Calculated properties

Compound	Space group	Case	Functional	Work of adhesion to Ag(111) (r2SCAN+rVV10) [J/m²]
SrGaGeN3	P21	partner: Ag(111)	r2SCAN+rVV10	0.93